First-principles data

Crystal  Functional  Remark  Calculated gap without tail states [eV]
amorphous Ge29Si16Sb8S28.7Te18.3  r2SCAN+D3  a learned potential made the glass  1.408
amorphous As39Ga9Se30.2Te21.8  DFT-HSE06  a learned potential made the glass  1.741
melt-quenched amorphous Ge–As–Se–S (20 at.% Ge, 38 at.% As, 5.9 at.% Se and 36.1 at.% S)  DFT-HSE06  a learned potential made the glass  2.098
melt-quenched amorphous Ge–Sb–Te–S (38 at.% Ge, 14 at.% Sb, 32.2 at.% Te and 15.8 at.% S)  DFT-HSE06  a learned potential made the glass  1.409
melt-quenched amorphous Ge–As–Te (7 at.% Ge, 29 at.% As and 64 at.% Te)  DFT-HSE06  a learned potential made the glass  1.358